Simulation summary

## magnesium hafnate [R3c]
N12 results
unit-cell volume (hexagonal axes): 330.0 Å³
number of atoms in the cell: 30

## O8 P2 Zn3 [C2/c]
MACE-MPA-0 (machine-learned potential) results
conventional cell volume: 718.3 Å³
number of formula units Z: 4

## ScMgGa [P63/mmc]
DFT (r2SCAN) results
unit-cell volume (6 atoms): 117.4 Å³
volume per atom: 19.56 Å³

## Al2 Mo1 [P4/mmm]
MACE-MPA-0 (machine-learned potential) results
unit cell volume (Z = 1): 57.21 Å³

## double perovskite barium magnesium tungstate
DFT (r2SCAN) results
cell volume (Z = 4): 533.2 Å³
volume per atom: 13.33 Å³

## Fr4K2ICl5 [P-3m1]
DFT (PBEsol) results
unit-cell volume (12 atoms): 492.6 Å³

## NbMo2Al9 [Fmmm]
hybrid DFT (HSE06) results
volume of the unit cell (48 atoms): 726.1 Å³
volume per atom: 15.13 Å³

## Mo1 N2 Ti2 V1 [Imm2]
MACE-MPA-0 (machine-learned potential) results
cell volume: 142.2 Å³
number of atoms in the cell: 12